Simulation summary

formula & space group & functional & result \\
\hline
monoclinic Fr2Te5 & C2/m & r²SCAN+rVV10 & unit cell volume 604.7 Å³; number of atoms in the cell 14 \\
Nb4Co3Ni3Ga2 & Pm & PET-OMat-S (machine-learned potential) & unit cell volume (Z = 1) 161.1 Å³ \\
rhombohedral AlPtBa2 & R3m & GGA-PBEsol & unit cell volume (hexagonal axes) 438.4 Å³; number of formula units Z 3 \\
h-boron nitride & - & rev-vdW-DF2 & unit cell volume (4 atoms) 35.72 Å³ \\
orthorhombic AlSc3N4 & Cmmm & MACE-MPA-0 (machine-learned potential) & unit cell volume 172.4 Å³; number of atoms in the cell 16 \\
orthorhombic Cu5RhZr6 & Cmmm & r²SCAN & unit cell volume 416.6 Å³; number of formula units Z 2 \\
orthorhombic Cd2Zn2Pt4La3 & Imm2 & GGA-PBEsol & unit cell volume (Z = 2) 464.2 Å³; volume per atom 21.10 Å³ \\
orthorhombic Ca8N2P2TeSe & Amm2 & MACE-MPA-0 (machine-learned potential) & unit cell volume 662.4 Å³; number of formula units Z 2 \\